First-principles data

Formula	Symmetry	Functional	Energy spacing of the two uppermost valence bands [eV]
Sr2I3Br	C2/m, monoclinic	r2SCAN+rVV10	0.02